Simulation summary

AgZn4Ga5 [C2/m] by r2SCAN meta-GGA -> R(450 nm) 82 %, R(550 nm) 83 %, R(633 nm) 82 %, R(650 nm) 81 %
GdIn [No. 47] by r2SCAN meta-GGA -> R(450 nm) 51 %, R(550 nm) 52 %, R(633 nm) 51 %, R(650 nm) 50 %
LiZn₁₃ [No. 226] by r2SCAN meta-GGA -> R(450 nm) 72 %, R(550 nm) 70 %, R(633 nm) 72 %, R(650 nm) 73 %
Ca₂Pt₃Ge₅ [No. 72] by r2SCAN meta-GGA -> R(450 nm) 47 %, R(550 nm) 49 %, R(633 nm) 54 %, R(650 nm) 55 %
CaNiCu [No. 74] by r2SCAN meta-GGA -> R(450 nm) 56 %, R(550 nm) 59 %, R(633 nm) 63 %, R(650 nm) 64 %
Sr2Ir5B4 [Fmmm] by r2SCAN meta-GGA -> R(450 nm) 45 %, R(550 nm) 49 %, R(633 nm) 49 %, R(650 nm) 48 %
La₃Pd₂In₃ [No. 189] by r2SCAN meta-GGA -> R(450 nm) 44 %, R(550 nm) 53 %, R(633 nm) 55 %, R(650 nm) 56 %
Sc₂RuPdC [No. 123] by r2SCAN meta-GGA -> R(450 nm) 38 %, R(550 nm) 40 %, R(633 nm) 49 %, R(650 nm) 51 %
hcp Ru by r2SCAN meta-GGA -> R(450 nm) 74 %, R(550 nm) 72 %, R(633 nm) 68 %, R(650 nm) 68 %
Mg2Ir2Ge3 [C2/m] by r2SCAN meta-GGA -> R(450 nm) 42 %, R(550 nm) 43 %, R(633 nm) 47 %, R(650 nm) 48 %
CaNi3B2 [P6/mmm] by r2SCAN meta-GGA -> R(450 nm) 54 %, R(550 nm) 61 %, R(633 nm) 60 %, R(650 nm) 60 %
Rh₂HfAl [No. 225] by r2SCAN meta-GGA -> R(450 nm) 34 %, R(550 nm) 41 %, R(633 nm) 48 %, R(650 nm) 48 %
Mg₂In₈Ga [No. 123] by r2SCAN meta-GGA -> R(450 nm) 88 %, R(550 nm) 88 %, R(633 nm) 87 %, R(650 nm) 87 %
Ba₄Au₃Br [No. 65] by r2SCAN meta-GGA -> R(450 nm) 5 %, R(550 nm) 51 %, R(633 nm) 74 %, R(650 nm) 74 %
Zr₃NiSb₇ [No. 62] by r2SCAN meta-GGA -> R(450 nm) 54 %, R(550 nm) 53 %, R(633 nm) 55 %, R(650 nm) 55 %
Sr₂Rh₂Cd [No. 71] by r2SCAN meta-GGA -> R(450 nm) 46 %, R(550 nm) 46 %, R(633 nm) 49 %, R(650 nm) 50 %
YCu₅Ga₂ [No. 71] by r2SCAN meta-GGA -> R(450 nm) 46 %, R(550 nm) 66 %, R(633 nm) 78 %, R(650 nm) 79 %
TiPd₉Te₂ [No. 123] by r2SCAN meta-GGA -> R(450 nm) 55 %, R(550 nm) 61 %, R(633 nm) 61 %, R(650 nm) 62 %
Ba₂Zn₃AlGe₄ [No. 115] by r2SCAN meta-GGA -> R(450 nm) 55 %, R(550 nm) 50 %, R(633 nm) 50 %, R(650 nm) 49 %
Cs₃YTh₂S₆ [No. 12] by r2SCAN+rVV10 -> R(450 nm) 11 %, R(550 nm) 10 %, R(633 nm) 13 %, R(650 nm) 13 %
LaRhGe₂ [No. 63] by r2SCAN meta-GGA -> R(450 nm) 41 %, R(550 nm) 46 %, R(633 nm) 47 %, R(650 nm) 48 %
ScPdZnIn [No. 216] by r2SCAN meta-GGA -> R(450 nm) 36 %, R(550 nm) 48 %, R(633 nm) 59 %, R(650 nm) 61 %
RhPd₄Cu₅ [No. 123] by r2SCAN meta-GGA -> R(450 nm) 58 %, R(550 nm) 61 %, R(633 nm) 63 %, R(650 nm) 63 %
La₄Ag₃Sb₈ [No. 121] by r2SCAN+rVV10 -> R(450 nm) 46 %, R(550 nm) 42 %, R(633 nm) 38 %, R(650 nm) 38 %
Hf₆PtIn₂ [No. 189] by r2SCAN meta-GGA -> R(450 nm) 50 %, R(550 nm) 49 %, R(633 nm) 50 %, R(650 nm) 50 %
La₃Ni₂Ru [No. 123] by r2SCAN meta-GGA -> R(450 nm) 52 %, R(550 nm) 54 %, R(633 nm) 56 %, R(650 nm) 56 %
LaScS₂ [No. 160] by r2SCAN meta-GGA -> R(450 nm) 16 %, R(550 nm) 29 %, R(633 nm) 52 %, R(650 nm) 56 %
La₂Pd₄Cu₃ [No. 64] by r2SCAN meta-GGA -> R(450 nm) 51 %, R(550 nm) 52 %, R(633 nm) 55 %, R(650 nm) 55 %
Ca₂YMg₆ [No. 191] by r2SCAN meta-GGA -> R(450 nm) 64 %, R(550 nm) 63 %, R(633 nm) 65 %, R(650 nm) 66 %
Sc₃RhPt₂Ga₃ [No. 189] by r2SCAN meta-GGA -> R(450 nm) 45 %, R(550 nm) 50 %, R(633 nm) 48 %, R(650 nm) 48 %
MgZrIn [No. 38] by r2SCAN meta-GGA -> R(450 nm) 47 %, R(550 nm) 49 %, R(633 nm) 48 %, R(650 nm) 49 %
FeCo₃ [No. 221] by r2SCAN meta-GGA -> R(450 nm) 54 %, R(550 nm) 63 %, R(633 nm) 66 %, R(650 nm) 66 %